DFT results

[HSE06 hybrid DFT] Rb3KMg2F9 (P-3m1): calculated band gap in one spin channel = 9.12 eV